First-principles data

When monoclinic Tl₅SrTiNbSe₈ (space group P2₁) is calculated with r2SCAN+rVV10, the volume of the conventional unit cell (Z = 2) is 974.4 Å³ and the volume per atom is 30.45 Å³.
When tetragonal Sc₃In₂Al (space group P4/mmm) is calculated with r2SCAN, the unit cell volume (6 atoms) is 127.7 Å³ and the volume per atom is 21.28 Å³.
When Al8SbAs7 (space group F-43m) is calculated with r2SCAN, the volume of the unit cell (64 atoms) is 1515 Å³.
We ran MACE-MPA-0 (machine-learned potential) on beta-Sn and found that its unit cell volume (4 atoms) is 113.7 Å³.
We ran HSE06 on tetragonal MgLaPd₂Al (space group I4̄m2) and found that its unit-cell volume (Z = 2) is 207.1 Å³.
We ran r2SCAN on trigonal GaAl₂ (space group P3̄m1) and found that its unit cell volume (Z = 1) is 48.71 Å³.
We ran PBEsol on monoclinic Ti₃VSi₃Ge (space group Pm) and found that its cell volume V is 113.2 Å³ and its number of formula units Z is 1.
When trigonal Bi₂TeSe (space group P3m1) is calculated with PBE+D3(BJ), the volume of the unit cell is 373.8 Å³, the number of formula units Z is 3 and the volume per atom is 31.15 Å³.
When cubic RuVCoGa (space group F4̄3m) is calculated with r2SCAN-L, the unit cell volume (16 atoms) is 204.6 Å³.
When orthorhombic Ag₂B (space group Pnnm) is calculated with HSE06 (remark: doubtful: it relaxed to a cell whose proportions differ from the given one's by over 8%), the unit cell volume (Z = 2) is 93.97 Å³.
When monoclinic SnGe₆Pb (space group Pm) is calculated with MACE-MPA-0 (machine-learned potential), the unit-cell volume (8 atoms) is 215.1 Å³ and the volume per atom is 26.89 Å³.
We ran r2SCAN on tetragonal LaCuOTe (space group P4/nmm) and found that its unit cell volume (Z = 2) is 163.7 Å³ and its volume per atom is 20.46 Å³.
When ZrPt2S2Se4 (space group C2/m) is calculated with rVV10, the unit cell volume is 406.9 Å³ and the number of formula units Z is 2.
We ran r2SCAN+D4 on CsMgP (space group P4/nmm) and found that its volume of the conventional unit cell is 173.3 Å³ and its number of formula units Z is 2.
We ran PBEsol on hexagonal ZnO (space group P6₃mc) and found that its unit cell volume is 141.2 Å³ and its number of atoms in the cell is 12.
We ran PBEsol on orthorhombic Ta₂MoTiSi₄ (space group Pmm2) and found that its unit cell volume (8 atoms) is 120.7 Å³ and its volume per atom is 15.09 Å³.